DFT results

Q: What does r²SCAN with spin–orbit coupling give for Ca2MgBiSb (space group Cmc21) (remark: The undoped crystal's own electrons and holes change the coefficient by 10 μV/K or more up to 10¹⁹ per cm³ at 600 K and up to 10¹⁹ at 900 K, and the second set's often at heavier doping and lower temperature too. Those values hang on the gap, and on giving electrons and holes the same relaxation time. r2SCAN usually makes a gap too narrow. HSE06 gives these bands a gap of 0.35 eV)?
A: The undoped Seebeck coefficient (c, 300 K) is 405 μV/K, the undoped Seebeck coefficient (c, 600 K) is 231 μV/K and the undoped Seebeck coefficient (c, 900 K) is 169 μV/K.

Task: estimate the r²SCAN with spin–orbit coupling result for orthorhombic Ba2MgBi2 (space group Ibam, no. 72) (remark: The undoped crystal's own electrons and holes change the coefficient by 10 μV/K or more up to 10¹⁸ per cm³ at 600 K and up to 10¹⁹ at 900 K, and the second set's often at heavier doping and lower temperature too. Those values hang on the gap, and on giving electrons and holes the same relaxation time. r2SCAN usually makes a gap too narrow. HSE06 gives these bands a gap of 0.51 eV).
Answer: undoped Seebeck coefficient (300 K) 36 μV/K, undoped Seebeck coefficient (600 K) 4 μV/K and undoped Seebeck coefficient (900 K) -11 μV/K